First-principles data

Within PBEsol, monoclinic Al₅Te₆ [C2/m, No. 12] (with the lattice vectors of In₅Te₆) is found to have an elastic Debye temperature of 193.0 K.
orthorhombic Ni₃Cu₃Li₂ [Fmmm, No. 69] was studied in PET-OMat-S (machine-learned potential), where its elastic Debye temperature equals 384.0 K.
Within r2SCAN, alpha-CdSO₄ [Pmn2₁, No. 31] is found to have an elastic Debye temperature of 363.6 K.
rhombohedral BiAlCd₂O₆ [R3, No. 146] was studied in PBEsol, where its elastic Debye temperature equals 437.9 K.
Hf2NbBi [P4/mmm] was studied in PBEsol, where its elastic Debye temperature equals 267.1 K.
orthorhombic Ti₂WVSi₄ [Pmm2, No. 25] was studied in PBEsol, where its elastic Debye temperature equals 390.7 K.
Within PBEsol, FrMnBr3 [P63/mmc] (remark: not the ground state) is found to have an elastic Debye temperature of 118.8 K.
rhombohedral Zn₃Be₂SSe₄ [R3m, No. 160] was studied in PBEsol, where its elastic Debye temperature equals 340.6 K.
Within r2SCAN, tetragonal InTi₂Si [P4/mmm, No. 123] is found to have an elastic Debye temperature of 385.5 K.
Within PBEsol, Zr4CN2O [P2/m] is found to have an elastic Debye temperature of 642.4 K.
orthorhombic RuZr₅ [Cmmm, No. 65] was studied in PBEsol, where its elastic Debye temperature equals 296.6 K.
CsZnAs [P63/mmc] was studied in LDA, where its elastic Debye temperature equals 232.5 K.
orthorhombic Al₅AgMoNb [Pmm2, No. 25] was studied in PBEsol, where its elastic Debye temperature equals 521.6 K.
Within r2SCAN, monoclinic InTlK₄Cl₆ [C2/m, No. 12] is found to have an elastic Debye temperature of 178.6 K.